First-principles data

Q: What does PET-MAD-S 1.6 (machine-learned potential) give for K$_{4}$AgAuAs$_{2}$ (No. 12)?
A: The conventional cell volume (16 atoms) is 472.6 Å³.

Task: estimate the r2SCAN+rVV10 result for FrPbCl$_{3}$ (No. 127).
Answer: conventional cell volume 353.3 Å³, number of formula units Z 2 and volume per atom 35.33 Å³